| Crystal | Symmetry | Case | Functional | Result | lab value |
|---|---|---|---|---|---|
| L10 PdAu | P4/mmm | - | DFT-LDA | elastic constant C33 230.5 GPa; elastic constant C44 91.75 GPa; Drude plasma energy (mean over directions) 6.620 eV; Drude plasma energy (in the basal plane) 6.791 eV; Drude plasma energy (along c) 6.266 eV; resistivity times mean free path, ρλ (mean over directions) 8.919 10⁻¹⁶ Ω m² | - |
| KGdRu₄Ge₄ | P4/mmm | - | DFT (PBE) | largest atomic moment 6.94 μB; magnetisation 0.00 T; size of the spin polarisation at Fermi level 0.0 %; lead of parallel spins over the best other order -1 meV per magnetic atom | - |
| LiCa2N | P-3m1 | - | r2SCAN meta-GGA | volume 25 Å³ per atom | - |
| monoclinic sodium azide | - | - | r2SCAN meta-GGA | energy of formation -0.1 eV per atom | NaN3 (R-3m): formation enthalpy 21.25 kJ/mol (298 K) |
| Li₂Cr₂Si₂O₁₁ | P1 | ion: Li, by: vacancy | the learned potential PET-MAD (on structures that it relaxed and DFT didn't) | migration barrier for Li by vacancies, by a learned potential 0.20 eV | - |
| CoCuAl₂ | P4/mmm | (110) slab, film thickness 6.1 Å | DFT (PBEsol) | surface energy 1.8 J/m² | - |
| Ag2CaGeS4 | I222 | - | r2SCAN meta-GGA | computed band gap 0.7 eV | - |
| magnesium silicide (Mg₂Si) | Fm3̄m | -1.2% uniaxial strain parallel to [111] | rSCAN | energy relative to the unstrained cell 1.152 meV/atom; uniaxial stress, positive in tension -1.472 GPa | - |